Calculated properties

tetragonal Cs2SeF2Cl4 (I4/mmm, No. 139), ε = +2.25% along [110], all other strain components zero by DD-RSH-CAM → calculated band gap 4.98 eV
Al2AsSb (R3m) by HSE → calculated band gap 1.13 eV
Ba3Bi4O9 (R32) by HSE → calculated band gap 2.30 eV
orthorhombic LaNi4Si (Cmmm, No. 65) by DFT-LDA → calculated band gap 0.00 eV
hexagonal Ba4Bi2O9 (P63/mmc, No. 194) by GW (G0W0@r2SCAN) → calculated band gap 3.91 eV
tetragonal RbNa2VO4 (I-42m, No. 121) by SCAN → calculated band gap 4.31 eV
trigonal RbNa2RhH6 (P-3m1, No. 164) by HSE → calculated band gap 3.46 eV
trigonal Cs3RbCa2F9 (P-3m1, No. 164) by HSE → calculated band gap 0.00 eV
cubic ZrRuRhAl (F-43m, No. 216) by r²SCAN → calculated band gap 0.00 eV
monoclinic Fr2NaCu2Cl6 (C2/m, No. 12) by HSE → calculated band gap 0.11 eV
CsCe(SeO4)2 (P-3) by r²SCAN → calculated band gap 1.16 eV
hexagonal Na3Sb (P63/mmc), on the r2SCAN+rVV10 structure by r2SCAN with spin-orbit coupling → calculated band gap 0.85 eV [observed: band gap = 1.1 eV (α)]
CrSi2 (I4/mmm) by r²SCAN → calculated band gap 0.00 eV [observed: CrSi2 (C40, P6222): band gap = 0.35 eV (single crystal)]
orthorhombic TiCuAl (Imma, No. 74) by HSE → calculated band gap 0.00 eV
rhombohedral MoSTe (R3m, No. 160), biaxially strained by +1% in the (0001) plane by B1WC → calculated band gap 1.12 eV
MgLaCuAu (R3m), on the lattice of MgLaPtAu by r²SCAN → calculated band gap 0.00 eV
BaIr (R-3m), at 6 GPa by HSE → calculated band gap 0.00 eV
triclinic AgAlBr2Cl2 (P1, No. 1) by r2SCAN+rVV10 → calculated band gap 3.80 eV
triclinic Pb8Fe3F24 (P-1, No. 2) by HSE → calculated band gap 1.60 eV
monoclinic AgMnP2S6 (C2, No. 5) by r2SCAN+rVV10 → calculated band gap 0.10 eV
Fe2Al, slab model of the (0001) surface, around 10 Å thick, {111} surface in the parent cubic setting, substitutional Cr on the outermost Fe sites by HSE → calculated band gap 0.00 eV
Y5N (C2/m) by r²SCAN → calculated band gap 0.00 eV
CaNb2O6 (C2/m) by HSE → calculated band gap 5.24 eV
Mg2V2IBr7 (Cm) by vdW-DF-cx (remark: not the ground state) → calculated band gap 1.06 eV
Fe2NiP (I-4) by r²SCAN → calculated band gap 0.00 eV
tetragonal Sr8Ca (001) surface (I4/mmm, No. 139), slab thickness = 11.8 Å by GGA-PBEsol → calculated band gap 0.00 eV
La3In2Ge (P-3m1) by r2SCAN+SOC → calculated band gap 0.00 eV
tetragonal Tl2IBr (P4/mmm, No. 123) by HSE → calculated band gap 2.31 eV
monoclinic silicon diselenide (SiSe2) (P21/c, No. 14) by HSE → calculated band gap 3.09 eV [observed: SiSe2 (phase not stated): band gap = 2.4 eV]
SrW3 (P4/nmm) by r²SCAN → calculated band gap 0.00 eV
triclinic MgCdCoAs2O8 (P1, No. 1), +1.6% equibiaxial strain in (001), other strain components zero by AM05 (remark: doubtful: the gap is so narrow that the bands may be crossed or inverted) → calculated band gap 0.07 eV
orthorhombic Gd3AsO7 (Pnma, No. 62) by HSE → calculated band gap 4.54 eV